Calculated properties

[SCAN+rVV10] PdPtS₄ (P2/m, no. 10): mixing enthalpy with respect to P3̄m1 PdS₂ and P3̄m1 PtS₂ = 0.661 meV per atom